Simulation summary

Mn2SiN3 (space group No. 9) | DFT-r2SCAN | theoretical bandgap energy: 0.0 eV
ZrGeSi2O8 (space group No. 156) | revTPSS | theoretical bandgap energy: 4.4 eV
LiSbF6 (space group No. 148) | DFT-HSE06 | theoretical bandgap energy: 7.8 eV
baddeleyite-type ScOF | DFT-HSE06 | theoretical bandgap energy: 6.4 eV
RhPt (11-20) surface (space group No. 166), 8.2 Å film | DFT-PBEsol | theoretical bandgap energy: 0.0 eV
YPtMg (space group No. 189) | DFT-r2SCAN | theoretical bandgap energy: 0.0 eV
Y(CO3)Cl (space group No. 187) | G0W0 with spin-orbit coupling | theoretical bandgap energy: 8.0 eV
GeSiO4 (space group P21212) | HSE06@PBE | theoretical bandgap energy: 5.2 eV